| formula | space group | case | functional | remark | result |
|---|---|---|---|---|---|
| TaAsO5 | P4/n | - | HSE06+BSE | - | electron–hole binding energy of the lowest direct excitonic state 1.044 eV; index of refraction at 589 nm (excitons included) 2.044 |
| K2Mn3(HPO3)4 | R-3m | - | r2SCAN+U | - | mean atoms-in-molecules (AIM) basin volume for K 18.5 Å3; mean atoms-in-molecules (AIM) basin volume for Mn 10.1 Å3; mean atoms-in-molecules (AIM) basin volume for H 8.1 Å3; mean atoms-in-molecules (AIM) basin volume for P 3.6 Å3; mean atoms-in-molecules (AIM) basin volume for O 15.6 Å3 |
| MnCo4 | I4/m | - | r²SCAN | - | unscreened intraband plasma energy 6.06 eV; minimum Drude plasma frequency over polarization directions 5.71 eV; position of the lowest plasmon resonance 11.91 eV; plasmonic FOM (−Re ε/Im ε) at 633 nm 0.20; solar absorptance of an opaque sample 35 %; visible light transmittance of a 10 nm film 20 % |
| In5NAs3Sb | R3m | - | HSE06 | - | computed band gap 0.00 eV |
| antiferroelectric orthorhombic PbHfO3 | - | - | r²SCAN | - | n(O 2p) per atom summed over filled states 5.0; mean energy of the filled oxygen 2p states measured from the valence band edge -2.38 eV |
| Ba2YAu5S6 | C2/m | on the lattice of Ba2YAg5S6 | r²SCAN | doubtful | orientationally averaged electronic relative permittivity εr,∞ 8.445; long-wavelength index of refraction (isotropic average) 2.906 |
| LaRu2Ga3 | P6/mmm | - | r²SCAN | - | magnitude of CQ(Ru) 23.3 MHz; highest nuclear quadrupole resonance frequency of ruthenium 6.99 MHz; EFG tensor eigenvalue Vzz for Ga -11.2 ×10²¹ V/m²; electric field gradient asymmetry η at the gallium nucleus 0.78; magnitude of CQ(Ga) 46.4 MHz; highest nuclear quadrupole resonance frequency of gallium 25.4 MHz |
| Mn3As2 | Cmc21 | - | r²SCAN | - | d(log moment)/d(log volume) 0.54; bulk modulus (K) 60.5 GPa |
| Cd2Pb2BiAs3 | C2 | - | HSE06 | - | heat of formation 0.00 eV per atom |
| Tl2(OH)Br | P2_1/m | - | r2SCAN+rVV10 shifted to the HSE06 gap | - | refractive index at 589 nm for light polarized at 26° to a 2.44; refractive index for 589 nm light polarised parallel to the b-axis 2.54; refractive index n for 589 nm light polarised at 10° to the c axis 2.59 |
| TiNi5Cu2 | I4/mmm | (100) surface, 5.4 Å film | v2-sregTM | - | WF 4.84 eV |
| Pb2Sn2MgS5 | R3m | at 2 GPa | r²SCAN | - | average volume per atom 23.3 Å3/atom |
| ZrAgGe | P4/nmm | - | MACE-MPA-0 (machine-learned potential) | - | lowest optical-branch frequency at the BZ center (negative for an imaginary mode) 75.70 cm-1 |
| V3AsN | Cmcm | - | r²SCAN | - | bulk resistivity times mean free path along the axis where the product is largest 17.1 ×10⁻¹⁶ Ω m² |
| ordered Mg0.5Zn0.5Se | Pmn2_1 | Se antisite on the Zn site (Se_Zn) | r2SCAN+rVV10 with HSE06 band edges | - | (2+/+) charge transition level above the VBM 0.27 eV; (2+/+) charge transition level below the CBM 2.74 eV; (+/0) charge transition level above the VBM 0.69 eV; (+/0) charge transition level below the CBM 2.32 eV; (0/-) charge transition level above the VBM 1.89 eV; (0/-) charge transition level below the CBM 1.12 eV |
| SrTeS3 | Pna21 | - | r2SCAN and r2SCAN+rVV10 | - | largest ωLO among the polar modes 372 cm-1 |
| C20H40N4P2 | P-1 | - | r2SCAN+rVV10 | - | elastic stiffness C11 16.0 GPa; elastic stiffness C12 5.2 GPa; elastic stiffness C13 6.9 GPa; elastic stiffness C22 28.1 GPa; elastic stiffness C23 5.1 GPa; elastic stiffness C33 22.8 GPa |
| CaCuZn3 | Cmcm | - | r²SCAN | - | spectral position of the reflectivity minimum 520 nm; dip reflectance 60 % |
| Cd2GeAs4 | Pnma | - | r²SCAN | - | dNN(Ge–As) 2.43 Å; shortest As–As distance 2.44 Å; dNN(Cd–As) 2.69 Å |
| CrFeAlB2 | Amm2 | - | r²SCAN | - | net magnetization 0.20 μB/atom |
| CuFeSe2 | P-42m | on the r2SCAN structure | r2SCAN with independent particles and HSE06's gap, where absorption reaches 1 per μm | by direct transitions alone, 0.12 eV above the indirect gap | computed optical gap E_opt 1.66 eV |
| ordered In0.6Ga0.4As | R3m | +1.5% biaxial strain in the (0001) plane | HSE06 | - | computed direct band gap 0.366 eV |
| ordered SnSe0.5S0.5 | P2_1/c | temperature: 300 | r2SCAN+rVV10 | - | κph ∥ c (300 K, BTE, r2SCAN) 1.09 W m⁻¹ K⁻¹ |
| α-quartz SiO2 | P3_221 | Zr atom occupying a Si lattice site (Zr_Si) | HSE06 | - | (0/-) charge transition level above the VBM 7.50 eV; (0/-) charge transition level below the CBM 0.28 eV |